{"formula": "FePd3 intermetallic", "sg": "I4/mmm, #139", "xc": "HISS", "lowest Γ-point phonon frequency excluding acoustic modes (imaginary reported as negative) [cm-1]": 141.7}
{"formula": "Mn8Si (manganese silicide)", "sg": "I4/mmm, #139", "xc": "r2SCAN meta-GGA", "lowest Γ-point phonon frequency excluding acoustic modes (imaginary reported as negative) [cm-1]": 109.4}
{"formula": "BaZnGa intermetallic", "sg": "C2/m, #12", "xc": "PET-OMat-S (machine-learned potential)", "lowest Γ-point phonon frequency excluding acoustic modes (imaginary reported as negative) [cm-1]": 62.77}
{"formula": "ScNiC2", "sg": "Amm2", "xc": "DFT-LDA", "lowest Γ-point phonon frequency excluding acoustic modes (imaginary reported as negative) [cm-1]": 227.3}
{"formula": "Si5CGe4", "sg": "R3m, #160", "case": "uniaxially strained by -3% along [0001]", "xc": "SevenNet-l3i5 (machine-learned potential)", "lowest Γ-point phonon frequency excluding acoustic modes (imaginary reported as negative) [cm-1]": 55.98}
{"formula": "HfZn7 intermetallic", "sg": "Fm-3m, #225", "xc": "PET-OMAD-S (machine-learned potential)", "lowest Γ-point phonon frequency excluding acoustic modes (imaginary reported as negative) [cm-1]": 29.07}
{"formula": "TaSi (tantalum silicide)", "sg": "I41md, #109", "xc": "HISS", "lowest Γ-point phonon frequency excluding acoustic modes (imaginary reported as negative) [cm-1]": 97.44}
{"formula": "CsBrF6", "sg": "R-3m, #166", "case": "fixed CsClF6 cell", "xc": "DFT (PBEsol)", "lowest Γ-point phonon frequency excluding acoustic modes (imaginary reported as negative) [cm-1]": 43.77, "average ε_∞": 2.368, "mean long-wavelength refractive index": 1.539, "double refraction (n_e − n_o)": 0.004}
{"formula": "ZnHfN2 (zinc hafnium nitride)", "sg": "I41/amd, #141", "xc": "DFT-LDA", "lowest Γ-point phonon frequency excluding acoustic modes (imaginary reported as negative) [cm-1]": -78.54}
{"formula": "HfZrTa2Ge2", "sg": "I4mm", "case": "+0.5% uniaxial strain along [110]", "xc": "DFT (PBEsol)", "lowest Γ-point phonon frequency excluding acoustic modes (imaginary reported as negative) [cm-1]": 98.36}
{"formula": "AlB4N5", "sg": "I-4, #82", "case": "pressure: 6 GPa", "xc": "DFT (PBEsol)", "lowest Γ-point phonon frequency excluding acoustic modes (imaginary reported as negative) [cm-1]": 454.7, "Tr(κ_L)/3 at 300 K [W/m-K]": 208.0, "κ_lat ⊥ c at 300 K [W/m-K]": 208.4, "κ_L along the c axis at 300 K [W/m-K]": 207.3, "isotopically pure lattice thermal conductivity κ_pure at 300 K, averaged over x, y and z [W/m-K]": 224.7}
{"formula": "Zn4STe3", "sg": "I-42m", "xc": "PET-MAD-S 1.6 (machine-learned potential)", "lowest Γ-point phonon frequency excluding acoustic modes (imaginary reported as negative) [cm-1]": 65.54}
{"formula": "hexagonal diamond Si", "sg": "P63/mmc", "case": "+0.5% uniaxial strain along [0001]", "xc": "WC", "lowest Γ-point phonon frequency excluding acoustic modes (imaginary reported as negative) [cm-1]": 93.80}
{"formula": "WMoTaC3", "sg": "P-6", "xc": "DFT (PBEsol)", "lowest Γ-point phonon frequency excluding acoustic modes (imaginary reported as negative) [cm-1]": 159.5}
{"formula": "L10 NiFe", "sg": "P4/mmm, #123", "case": "pressure: 2 GPa", "xc": "SevenNet-0 (machine-learned potential)", "lowest Γ-point phonon frequency excluding acoustic modes (imaginary reported as negative) [cm-1]": 176.5}
{"formula": "TiSiC2", "sg": "P-4m2, #115", "case": "uniaxially strained by -2% along [001]", "xc": "r2SCAN meta-GGA", "lowest Γ-point phonon frequency excluding acoustic modes (imaginary reported as negative) [cm-1]": 156.3}
{"formula": "ZnCuY2Sb2O2", "sg": "P-4m2, #115", "xc": "HSE06 hybrid DFT", "lowest Γ-point phonon frequency excluding acoustic modes (imaginary reported as negative) [cm-1]": 54.77}
{"formula": "MnGa2", "sg": "P4/mmm", "xc": "DFT-LDA", "lowest Γ-point phonon frequency excluding acoustic modes (imaginary reported as negative) [cm-1]": 137.5}
{"formula": "ordered Sn0.125Ge0.75Si0.125", "sg": "I-4, #82", "xc": "r2SCAN meta-GGA", "lowest Γ-point phonon frequency excluding acoustic modes (imaginary reported as negative) [cm-1]": 77.86}
{"formula": "LaHBr2", "sg": "R3m, #160", "xc": "r²SCAN+D3(BJ)", "lowest Γ-point phonon frequency excluding acoustic modes (imaginary reported as negative) [cm-1]": 95.47}
{"formula": "ordered Si0.5Ge0.5", "sg": "P-6m2, #187", "xc": "DFT (PBEsol)", "lowest Γ-point phonon frequency excluding acoustic modes (imaginary reported as negative) [cm-1]": 60.45}
{"formula": "Y2CoGe (yttrium cobalt germanide)", "sg": "Amm2, #38", "xc": "HSE06 hybrid DFT", "lowest Γ-point phonon frequency excluding acoustic modes (imaginary reported as negative) [cm-1]": 111.2}
{"formula": "PdTe (palladium telluride)", "sg": "Fm-3m, #225", "case": "under biaxial strain of +0.5% in the (001) plane", "xc": "optB88-vdW", "lowest Γ-point phonon frequency excluding acoustic modes (imaginary reported as negative) [cm-1]": 127.5}
{"formula": "TaNbWMo", "sg": "I4/mmm", "case": "-1.5% biaxial strain in the (001) plane, other dimensions held", "xc": "MACE-MPA-0 (machine-learned potential)", "lowest Γ-point phonon frequency excluding acoustic modes (imaginary reported as negative) [cm-1]": 130.2}
{"formula": "CdAl2SnO6 (cadmium aluminum tin oxide)", "sg": "P-3m1, #164", "xc": "rVV10", "lowest Γ-point phonon frequency excluding acoustic modes (imaginary reported as negative) [cm-1]": 57.88}
{"formula": "Au2In2BiSb (gold indium bismuth antimonide)", "sg": "P-4m2, #115", "case": "under biaxial strain of +1% in the (001) plane", "xc": "HSE06 hybrid DFT", "lowest Γ-point phonon frequency excluding acoustic modes (imaginary reported as negative) [cm-1]": 41.54}
{"formula": "MgSc2SnO6", "sg": "R3", "case": "at 4 GPa", "xc": "DFT (PBEsol)", "lowest Γ-point phonon frequency excluding acoustic modes (imaginary reported as negative) [cm-1]": 192.0, "average ε_∞": 4.353, "mean long-wavelength refractive index": 2.086, "double refraction (n_e − n_o)": -0.064}
{"formula": "Sr2CaPbTe4 (strontium calcium lead telluride)", "sg": "P2/m, #10", "case": "uniaxially strained by +0.5% along [001]", "xc": "MACE-MPA-0 (machine-learned potential)", "lowest Γ-point phonon frequency excluding acoustic modes (imaginary reported as negative) [cm-1]": 42.61}
{"formula": "Mn3Fe5 intermetallic", "sg": "R32, #155", "xc": "DFT (PBEsol)", "lowest Γ-point phonon frequency excluding acoustic modes (imaginary reported as negative) [cm-1]": 147.8}
{"formula": "HgZn8", "sg": "I4/mmm", "xc": "DFT (PBEsol)", "lowest Γ-point phonon frequency excluding acoustic modes (imaginary reported as negative) [cm-1]": 48.51}
{"formula": "ZnAg2GeTe4", "sg": "I-4, #82", "xc": "DFT-LDA", "lowest Γ-point phonon frequency excluding acoustic modes (imaginary reported as negative) [cm-1]": 30.93}
{"formula": "ordered In2.5Ga0.5P2Bi", "sg": "P3m1, #156", "xc": "PET-MAD-S 1.6 (machine-learned potential)", "lowest Γ-point phonon frequency excluding acoustic modes (imaginary reported as negative) [cm-1]": 21.91}